Computed values

| crystal | space group | theory | result |
|---|---|---|---|
| Th2CeO6 | Immm | r2SCAN | unit cell volume 256.4 Å³; number of formula units Z 2 |
| rhombohedral AlSc2In2N5 | R3m, rhombohedral | PET-OMAD-S+D3(BJ) (machine-learned potential) | unit cell volume (hexagonal axes, 30 atoms) 326.6 Å³ |
| monoclinic lithium azide | C2/m, monoclinic | r2SCAN | unit cell volume (Z = 2) 84.39 Å³ |
| YAgAl | P-62m | PBEsol | unit cell volume (9 atoms) 185.8 Å³ |
| TiMo | C2/m | vdW-DF | unit cell volume (12 atoms) 199.2 Å³ |
| CuPt7Ge2 | Cm | r2SCAN | unit cell volume (20 atoms) 316.4 Å³ |
| tetragonal CaZnSiGeN4 | I-4, tetragonal | LDA | unit cell volume (Z = 2) 185.6 Å³ |
| trigonal BaInSnH | P3m1, trigonal | PBEsol | unit cell volume (Z = 1) 101.5 Å³; volume per atom 25.36 Å³ |
| tetragonal KBiZr2O6 | P4/mmm, tetragonal | PBEsol | unit cell volume 139.2 Å³; number of formula units Z 1 |
| gamma-molybdenum monocarbide | - | r2SCAN | unit cell volume 20.67 Å³; number of atoms in the cell 2; volume per atom 10.34 Å³ |
| MgZrAu | P63/mmc | r2SCAN | unit cell volume 118.3 Å³; number of atoms in the cell 6 |
| LaY3Ag2 | P4/mmm | HSE06 | unit cell volume 169.6 Å³; number of atoms in the cell 6 |
| orthorhombic NaLaZr2O6 | Amm2, orthorhombic | PBEsol | unit cell volume (20 atoms) 278.0 Å³ |
| hexagonal Y3PtGa3Si2 | P-62m, hexagonal | SevenNet-0 (machine-learned potential) | unit cell volume 176.8 Å³; number of atoms in the cell 9 |
| NaCaLaH6 | P3 | vdW-DF | unit cell volume (9 atoms) 119.1 Å³; volume per atom 13.23 Å³ |
| Ag4Si2TeSe5 | Cm | HSE06 | unit cell volume (24 atoms) 623.0 Å³ |